Calculated properties

According to PBEsol+DMFT at 600 K, paramagnetic, the calcium vanadium oxide Ca2VO4 (Cmce) (double counting: following, kelvin: 600) has a paramagnet's gap by DMFT of 0.0 eV, a mass enhancement by DMFT of 2.4, an electronic heat capacity coefficient γ by DMFT, per formula unit of 32.7 mJ/(mol K²), a paramagnet's largest lasting local moment along one axis by DMFT of 0.7 μB and a largest instantaneous local moment along one axis by DMFT of 1.57 μB.
According to r²SCAN, the lithium aluminum selenide Li3AlSe3 (Pm) has a magnetic moment of 0.00 μB/atom.
According to r²SCAN+U, the manganese iron oxide MnFeO2 (Fdd2) has a magnetic moment of 0.00 μB/atom.
According to r²SCAN, the lithium scandium niobium carbide Li3Sc2Nb2C3 (P-3m1) has a formation energy of -0.47 eV/atom.
At the HSE06 level, Mg3BiN (Pm-3m) shows a calculated least direct gap of 1.47 eV.
At the PBE level, Cs2Au2Br3Cl3 (Fmm2) (-1.2% biaxial strain parallel to (100)) (remark: doubtful) shows a shortest distance from Au to its first shell of neighbours of 2.360 Å and a longest distance from Au to its first shell of neighbours of 2.532 Å.
According to PBEsol+DMFT at 600 K with a fixed double counting, cubic Laves phase HfFe2 (double counting: fixed, kelvin: 600) has a magnetic ions' share of the states at the poorer edge of the gap by DMFT, taken as 0 if there is no gap or a wide band sets it of 0.0 %.
At the HSE06 level, the lutetium zinc zirconium oxide Lu2ZnZrO6 (R3) shows a calculated band gap of 5.78 eV.
According to PBEsol, BaSr3F4I4 (I4mm) (remark: doubtful) has a hole mass (harmonic mean over directions) of 0.964 m_e.
At the PBEsol level, Ti (P6/mmm) (+1.5% shear strain between [11-20] and [0001]) shows an electron-phonon coupling constant λ of 0.474 and an electrons' mean free path at 300 K of 3.170 nm. Experiment gives unstrained Ti (hcp, P63/mmc) an electron–phonon coupling constant of 0.38.
According to PBEsol, the (110) surface plane of gallium antimonide (GaSb) (slab thickness = 8.8 Å) has a calculated band gap of 0.58 eV. In experiments on bulk GaSb (sphalerite, F-43m), the band gap is 0.72 eV (at Γ).
According to MACE-MPA-0 (machine-learned potential), Zr2HfCN2 (I4/mmm) has an elastic constant C44 of 144.8 GPa, a Poisson's ratio (Hill average) of 0.240, a longitudinal speed of sound in a polycrystal of 7.345 km/s, a transverse speed of sound in a polycrystal of 4.297 km/s and an elastic Debye temperature of 615.3 K.